Computed values

formula, space group, method, remark, result
Tb4GaS3, Pm-3m, r2SCAN, 4f moments left out, total magnetic moment per formula unit 0.00 μB
BaSrCu3AmO7, Pmm2, r2SCAN, -, net moment 0.00 μB/formula unit
3R-WSe2, R3m, r2SCAN+rVV10, -, net moment per formula unit 0.00 μB
GaAl2Te3, C2/m, r2SCAN, -, total magnetic moment 0.00 μB per formula unit
MnRuRhGe, F-43m, HSE12, other calculations of this phase find no net moment, total magnetic moment 4.33 μB per formula unit
MgHgNpI6, P312, r2SCAN+rVV10, -, total magnetic moment 0.00 μB per formula unit
Pr2Zn, I4/mmm, r2SCAN, 4f moments left out, total magnetic moment per formula unit 0.79 μB
monoclinic Sr2ScSbO6, -, r2SCAN, -, net moment per formula unit 0.00 μB
CsLiH2, Cmce, r2SCAN, -, total magnetic moment 0.00 μB per formula unit
PbBr2, P4/nmm, r2SCAN+rVV10, -, magnetic moment per formula unit 0.00 μB
NaHo2Te3, P3m1, r2SCAN, 4f moments left out, net moment per formula unit 0.00 μB
FrW3Cl9, P-3, r2SCAN+U+rVV10, -, total magnetic moment 0.00 μB per formula unit